Simulation summary

UO$_{2}$(SeO$_{4}$) (P2$_{1}$/c, no. 14) was studied in r2SCAN, where its elastic constant (C11) equals 85.8 GPa, its elastic constant (C12) equals 2.2 GPa, its elastic constant (C13) equals 6.6 GPa, its elastic constant (C22) equals 22.2 GPa, its elastic constant (C23) equals 12.0 GPa and its elastic constant (C33) equals 67.7 GPa.
Within r2SCAN, BaSr$_{2}$ZrO$_{5}$ (Immm, no. 71) is found to have an elastic constant (C11) of 239 GPa, an elastic constant (C12) of 41.1 GPa, an elastic constant (C13) of 67.5 GPa, an elastic constant (C22) of 195 GPa, an elastic constant (C23) of 57.7 GPa and an elastic constant (C33) of 225 GPa.
MnAl2Se2S2 (C2) was studied in r2SCAN, where its elastic constant (C46) equals -0.3 GPa.
Within r2SCAN, Fe$_{4}$B$_{3}$ (C2/c, no. 15) is found to have an elastic constant (C46) of 13.4 GPa.
Ba2Pt (P-3m1) was studied in r2SCAN+rVV10, where its elastic constant (C11) equals 37.3 GPa, its elastic constant (C12) equals 12.1 GPa, its elastic constant (C13) equals 8.0 GPa, its elastic constant (C33) equals 20.3 GPa, its elastic constant (C44) equals 2.8 GPa and its elastic constant (C14) equals -2.5 GPa.
ScTiRu$_{2}$ (P4/mmm, no. 123) was studied in r2SCAN, where its elastic constant (C11) equals 361 GPa, its elastic constant (C12) equals 103 GPa, its elastic constant (C13) equals 105 GPa, its elastic constant (C33) equals 335 GPa, its elastic constant (C44) equals 67.9 GPa and its elastic constant (C66) equals 67.3 GPa.
Au$_{4}$Zn$_{5}$Al (C2/m, no. 12) was studied in r2SCAN, where its elastic constant (C44) equals 6.3 GPa, its elastic constant (C55) equals 30.2 GPa, its elastic constant (C66) equals 42.0 GPa, its elastic constant (C15) equals 21.2 GPa, its elastic constant (C25) equals -16.0 GPa and its elastic constant (C35) equals 1.9 GPa.
SrCa$_{2}$Sc$_{6}$O$_{12}$ (P$\bar{3}$, no. 147) was studied in r2SCAN, where its elastic constant (C15) equals -2.1 GPa.